With r2SCAN, we obtain for Ir6Zn3AlGa2 (Cmmm) a unit-cell volume of 325.5 Å³, a number of formula units Z of 2 and a volume per atom of 13.56 Å³.
With PBE, we obtain for PuSc₂Ru (Cmmm, No. 65) a unit-cell volume (16 atoms) of 341.0 Å³ and a volume per atom of 21.31 Å³.
Calculations on SrAl₂SiO₆ (C2/c, No. 15) with r2SCAN yield a unit-cell volume (40 atoms) of 524.0 Å³ and a volume per atom of 13.10 Å³.
With r2SCAN, we obtain for Cr₂Se₂Br (Pnma, No. 62) a unit-cell volume of 434.6 Å³ and a number of atoms in the cell of 20.
Calculations on TeSeO₆ (Pnn2, No. 34) with MACE-MPA-0 (machine-learned potential) yield a unit-cell volume (16 atoms) of 200.2 Å³.
With WC, we obtain for YScGaN₃ (P3m1, No. 156) a unit-cell volume of 69.59 Å³, a number of atoms in the cell of 6 and a volume per atom of 11.60 Å³.
Calculations on TaMoCo5Pt (P1) with PET-OMat-S (machine-learned potential) yield a unit-cell volume of 299.1 Å³, a number of atoms in the cell of 24 and a volume per atom of 12.46 Å³.
Calculations on ZnCo2MnO4 (Pm) with r2SCAN+U yield a unit-cell volume of 98.00 Å³, a number of atoms in the cell of 8 and a volume per atom of 12.25 Å³.
Calculations on Li3Ti3Nb5Co8Si8 (Amm2) with r2SCAN yield a unit-cell volume of 718.2 Å³ and a number of atoms in the cell of 54.
With HSE06, we obtain for Ba₂WO₅ (Pnma, No. 62) a unit-cell volume of 490.9 Å³ and a number of formula units Z of 4.
With PBEsol+SOC, we obtain for Pb (Fm-3m) a unit-cell volume (4 atoms) of 120.6 Å³.
With r2SCAN+rVV10, we obtain for CsSn₂Br₅ (I4/mcm, No. 140) a unit-cell volume of 1081 Å³ and a number of atoms in the cell of 32.
Calculations on Cs₁₂Ag₅BiAuTa₅Te₂₂Se₂ (C2, No. 5) with r2SCAN+rVV10 yield a unit-cell volume of 3822 Å³ and a number of atoms in the cell of 96.
With PBEsol, we obtain for Ag2CdGeSSe3 (Amm2) a unit-cell volume of 794.2 Å³, a number of atoms in the cell of 32 and a volume per atom of 24.82 Å³.
With PBEsol, we obtain for Cd₇ZnS₈ (P3m1, No. 156) a unit-cell volume of 384.1 Å³ and a number of atoms in the cell of 16.
With PBEsol, we obtain for Nb₄InAlC₂ (P6̄m2, No. 187) a unit-cell volume of 119.2 Å³ and a number of atoms in the cell of 8.
Calculations on C₁₈H₁₀Cl₂N₂O₄ (P2₁/c, No. 14) with r2SCAN+D3(BJ) yield a unit-cell volume (Z = 2) of 719.0 Å³ and a volume per atom of 9.986 Å³.
Calculations on Pb3HfNb2O9 (Cmmm) with PBEsol yield a unit-cell volume (30 atoms) of 402.6 Å³.
With r2SCAN, we obtain for V₂ReIr (Fm3̄m, No. 225) a unit-cell volume (16 atoms) of 221.4 Å³ and a volume per atom of 13.84 Å³.
With r2SCAN, we obtain for Tl₃TbAs₂O₆ (P3̄m1, No. 164) a unit-cell volume of 222.4 Å³ and a number of atoms in the cell of 12.
With LDA, we obtain for B2 ScRu (Pm3̄m, No. 221) a unit-cell volume of 30.74 Å³ and a number of atoms in the cell of 2.
Calculations on Nb₈AlGaGe₂ (P422, No. 89) with r2SCAN+SOC yield a unit-cell volume (12 atoms) of 205.0 Å³.
With PBEsol, we obtain for Ba₂MgF₆ (I4/mmm, No. 139) a unit-cell volume of 263.0 Å³ and a number of formula units Z of 2.
With r2SCAN, we obtain for SrCuZn₂ (R3̄m, No. 166) a unit-cell volume (hexagonal axes) of 259.4 Å³ and a number of formula units Z of 3.